Computed values

r2SCAN run on Ge₃WN₄ in P3m1 finished: theoretical density = 7.18 g cm⁻³, energy relative to the most stable decomposition products = 254 meV per atom, cohesion energy = 4.86 eV atom⁻¹, electronic density of states at the Fermi level N(EF) = 0.31 per eV per atom
r2SCAN run on RbNi(CN)2Br in I4/mmm finished: hole effective mass in the ab plane = 10 m_e, hole effective mass along the c axis = 0.54 m_e